First-principles data

| Crystal | Symmetry | Functional | Volume of the conventional unit cell (Z = 2) [Å³] | Volume per atom [Å³] |
|---|---|---|---|---|
| CaZnGe | P4/nmm | vdW-DF-cx | 124.5 | 20.74 |